First-principles data

At the DFT-r2SCAN level, CaMgGa2Al2 in P-3m1 (remark: metallic, and in good metals electrons carry most of the heat) shows a Pugh's ratio B/G of 1.67, a longitudinal sound velocity of 5.16 km s⁻¹, a shear wave velocity of 2.98 km s⁻¹, an average acoustic velocity of 3.31 km s⁻¹, a θ_D of 363 K and a minimum phonon thermal conductivity of 0.84 W/mK.
According to DFT-r2SCAN, yttrium ruthenium rhodium silicide (Y2Ru3RhSi4) in P-4m2 (remark: metallic, and in good metals electrons carry most of the heat) has a Pugh's ratio B/G of 1.74, a longitudinal sound velocity of 6.37 km s⁻¹, a shear wave velocity of 3.64 km s⁻¹, an average acoustic velocity of 4.04 km s⁻¹, a θ_D of 473 K and a minimum phonon thermal conductivity of 1.2 W/mK.
At the DFT-r2SCAN level, GeTe2F12 in Pnnm shows a Pugh's ratio B/G of 3.83, a longitudinal sound velocity of 2.74 km s⁻¹, a shear wave velocity of 1.21 km s⁻¹, an average acoustic velocity of 1.36 km s⁻¹, a θ_D of 160 K and a minimum phonon thermal conductivity of 0.45 W/mK.
According to r2SCAN+rVV10, strontium aluminum telluride (SrAl4Te7) in Pmn21 has a Pugh's ratio B/G of 2.06, a longitudinal sound velocity of 2.59 km s⁻¹, a shear wave velocity of 1.41 km s⁻¹, an average acoustic velocity of 1.57 km s⁻¹, a θ_D of 144 K and a minimum phonon thermal conductivity of 0.29 W/mK.
According to r2SCAN+U+rVV10, TiCl3 (titanium trichloride) in C2/c has a Pugh's ratio B/G of 1.66, a longitudinal sound velocity of 3.52 km s⁻¹, a shear wave velocity of 2.03 km s⁻¹, an average acoustic velocity of 2.26 km s⁻¹, a θ_D of 233 K and a minimum phonon thermal conductivity of 0.51 W/mK.
At the DFT-r2SCAN level, Y2MnPd9 intermetallic in P4/mmm (remark: metallic, and in good metals electrons carry most of the heat) shows a Pugh's ratio B/G of 2.75, a longitudinal sound velocity of 4.60 km s⁻¹, a shear wave velocity of 2.28 km s⁻¹, an average acoustic velocity of 2.55 km s⁻¹, a θ_D of 299 K and a minimum phonon thermal conductivity of 0.79 W/mK.
According to r2SCAN+rVV10, lanthanum bismuth antimonide (La3BiSb2) in Immm (remark: metallic, and in good metals electrons carry most of the heat) has a Pugh's ratio B/G of 1.72, a longitudinal sound velocity of 3.81 km s⁻¹, a shear wave velocity of 2.18 km s⁻¹, an average acoustic velocity of 2.43 km s⁻¹, a θ_D of 220 K and a minimum phonon thermal conductivity of 0.42 W/mK.
According to r2SCAN+U, MnTiF6 (manganese hexafluorotitanate) in R-3 has a Pugh's ratio B/G of 0.63, a longitudinal sound velocity of 3.61 km s⁻¹, a shear wave velocity of 2.58 km s⁻¹, an average acoustic velocity of 2.79 km s⁻¹, a θ_D of 345 K and a minimum phonon thermal conductivity of 0.84 W/mK.